crystal  space group  functional  result
orthorhombic Li2NiF4  Imma  r²SCAN+U  unit cell volume 282.8 Å³; number of formula units Z 4; volume per atom 10.10 Å³
cubic HfCoSn  F-43m  DFT (r2SCAN)  unit-cell volume 228.0 Å³; number of atoms in the cell 12
Nb2MoB6  R-3m  DFT (PBE)  cell volume (hexagonal axes) 245.9 Å³; number of atoms in the cell 27
tetragonal Si4C3Ge  I-42m  hybrid DFT (HSE06)  volume of the unit cell (16 atoms) 199.4 Å³; volume per atom 12.46 Å³
cubic BeCd3S4  P-43m  SevenNet-0 (machine-learned potential)  cell volume (8 atoms) 180.9 Å³
trigonal Ba3LaTi2O9  P-3m1  DFT (r2SCAN)  cell volume 226.6 Å³; number of formula units Z 1
tetragonal ScAlN2  P4/nmm  hybrid DFT (HSE06)  unit cell volume 79.28 Å³; number of formula units Z 2
cubic Hf3Ta3N  Fd-3m  DFT (r2SCAN)  conventional cell volume 1961 Å³; number of atoms in the cell 112; volume per atom 17.51 Å³
tetragonal Zn5Sn7  I4mm  vdW-DF  cell volume (24 atoms) 627.2 Å³
tetragonal Ag2AuAsSe4  I-4  hybrid DFT (HSE06)  cell volume 418.9 Å³; number of atoms in the cell 16
monoclinic Cu2ZnGeTe3S  Cm  r²SCAN+rVV10  unit cell volume 390.7 Å³; number of atoms in the cell 16
tetragonal MgZnO2  I-42d  rigid-ion Morse (force field)  volume of the conventional unit cell 190.2 Å³; number of formula units Z 4
monoclinic NiPS3  C2/m  DFT (PBEsol)  unit cell volume (20 atoms) 362.6 Å³
AlO(OH)  Pmn21  r²SCAN+rVV10  cell volume V 56.00 Å³; number of atoms in the cell 8; volume per atom 7.000 Å³
D03 V3Al  -  DFT (PBE)  conventional cell volume 225.9 Å³; number of atoms in the cell 16; volume per atom 14.12 Å³
Ac4Si3  I-43d  DFT (r2SCAN)  unit cell volume 926.8 Å³; number of atoms in the cell 28; volume per atom 33.10 Å³